compound & symmetry & theory & ε′(633 nm) & imaginary dielectric function ε_2(633 nm) \\
\hline
B6 Ta2 Y1 & P6/mmm & r²SCAN & -0.38 & 15 \\
Th2 Zn17 & R-3m & r²SCAN & -6.1 & 39 \\
MgNiCu & Imma & r²SCAN & -12 & 18 \\
SrNi2IrGa4 & R-3m & r²SCAN & -3.8 & 15 \\
C1 Ir1 Sr2 & Immm & r2SCAN+rVV10 & -2.2 & 5.0 \\
Ag1 Au1 Si2 Yb1 & I-4m2 & r²SCAN & 2.2 & 13 \\
Ir2 Sr3 Zn4 & C2/m & r²SCAN & -3.5 & 15 \\
Pd2 Rh1 Sc1 Sn3 Y2 & Amm2 & r²SCAN & 10 & 20 \\